* cubic dilithium sulfide: DFT (PBEsol) B0 43 GPa [experimental value: bulk modulus 52 GPa]